With DFT (r2SCAN), we obtain for Y2Pt2In (P4/mbm) a plasma energy of 4.4 eV, a root mean square Fermi speed of 0.52 ×10⁶ m/s, a coupling weighted logarithmic mean phonon energy of 9.3 meV, a coupling weighted root mean square phonon energy of 12 meV, a lambda times mean square phonon energy of 74 meV² and a phonon energy below which half of lambda lies of 8.9 meV.

Calculations on PdMg5Y (Cmcm) with DFT (r2SCAN) yield an interband ε2 (3 eV) of 6.3 and an interband ε2 (5 eV) of 2.8.

With DFT (r2SCAN), we obtain for ReBaF8 (P4/nmm) a calculated band gap of 1.85 eV.

Calculations on chalcopyrite CdSiP2 (temperature: 300) with hybrid DFT (HSE06) yield a lattice thermal conductivity along c at 300 K by the Boltzmann equation in HSE06 of 12.78 W/(m K). Measurements on it find a thermal conductivity of 13.6 W/(m K) (chalcopyrite, single crystal).

Calculations on Mn2PbRbI8 (P-3) with r2SCAN+U+rVV10 yield a mean Bader basin volume (Rb) of 35.0 Å³, a mean Bader basin volume (Pb) of 25.4 Å³, a mean Bader basin volume (Mn) of 16.3 Å³ and a mean Bader basin volume (I) of 50.8 Å³.

With r2SCAN with HSE06 band edges, we obtain for a substitutional manganese impurity at the calcium site (Mn_Ca) in B1 CaS (growth conditions giving the lowest defect formation energy) a formation energy with Fermi level at valence band top (charge -1) of 4.23 eV.

Calculations on SrYAuTe2S (Cmcm) with r2SCAN with spin–orbit coupling yield a valence spin splitting of 0.00 meV, a valence spin splitting coefficient α of 0.00 eV Å, a conduction spin splitting of 0.00 meV and a conduction spin splitting coefficient α of 0.00 eV Å.

Calculations on Ru3MnY2Si4 (C222) with MACE-MPA-0 (machine-learned potential) yield a bulk modulus of 130 GPa.

With r2SCAN with HSE06 band edges, we obtain for a vacant aluminum site (Va_Al) in Al2ZnS4 (Fd-3m) (remark: further charges may be stable) a zero phonon line (hole capture at charge 0) of 1.72 eV, a relaxation energy (hole capture at charge 0) of 1.40 eV, a mean phonon energy (hole capture at charge 0) of 8 meV, a lower bound on the Huang Rhys factor (hole capture at charge 0) of 185.5 and a classical barrier to nonradiative capture (hole capture at charge 0) of 0.02 eV.

With hybrid DFT (HSE06), we obtain for Y2Lu2O (P4/mmm) (remark: doubtful: it includes the strain energy of another functional's geometry) a formation energy of -1.05 eV/atom.

Calculations on the (001) face of VTaC (P2/m) with r2SCAN+rVV10 yield a surface energy of 3.23 J/m2.

With DFT (r2SCAN), we obtain for Be2B2O5 (C2) a shear modulus of 168 GPa and a Young's modulus of 403 GPa.

With r2SCAN and HSE06, we obtain for Th2FeS5 (C2/c) an electronic permittivity of 7.70, an ionic permittivity of 14.8, a refractive index of 2.77, a birefringence of 0.083, a reflectance below the gap of 0.221 and an electronic polarisability of 28.5 Å³ per formula unit.

With vdW-DF, we obtain for Ti2BiSb3 (Fmm2) (-0.5% biaxial strain in the (001) plane) a density of states within about 0.2 eV of the Fermi level of 0.432 states/eV per atom, an energy relative to the unstrained cell of 0.500 meV/atom and a mean in-plane stress, positive in tension of -0.680 GPa.

With a learned potential, we obtain for a-Ge29Si9Te47.7Se14.3 (at.%) a density of 4.800 g/cm³, a number density of 30.186 atoms/nm³ and a mean coordination of 2.813.

With DFT (r2SCAN), we obtain for TmCuS2 (Pnma) (remark: 4f levels left out) an energy above hull of 0.0 meV/atom and a density of 6.17 g/cm³.

With DFT (r2SCAN), we obtain for MgTe2O5 (Pbcn) (evaluated at temperature T = 600 K) a median free path (heat carriers) of 9.4 nm, a median speed (heat carriers) of 2.2 km/s and a median lifetime (heat carriers) of 4.2 ps.

Calculations on ThRhP (P63/mmc) with DFT (r2SCAN) yield a wavelength (dip in reflectance) of 630 nm and a reflectance (dip in reflectance) of 39 %.

Calculations on SiO1.45N0.36 on Ga2AsP with r2SCAN with hybrid band edges (remark: a learned potential made the glass; this method failed its lab check) yield an electron barrier of 3.496 eV and a hole barrier of 2.09 eV.

Calculations on InNi6Cr (P4/mmm) with DFT (r2SCAN) yield a mean Bader charge (Cr) of 0.86 e, a mean Bader charge (Ni) of -0.23 e and a mean Bader charge (In) of 0.52 e.

Calculations on the (010) face of BeW4B4 (Cmcm) with DFT (PBEsol) yield a surface energy of 2.45 J/m2.

With hybrid DFT (HSE06), we obtain for AlIn2Sb3 (I-4m2) a calculated band gap of 0.85 eV.

Calculations on Ir4Cr3V (I4/mmm) with r2SCAN with spin–orbit coupling yield an orbital moments (spins along c, V) of 0.075 μB and an orbital moments (spins along a, V) of 0.028 μB.

Calculations on ordered HgAl2Ge0.5Si0.5As4 (C2) with G0W0 with spin-orbit coupling yield a calculated band gap of 1.63 eV.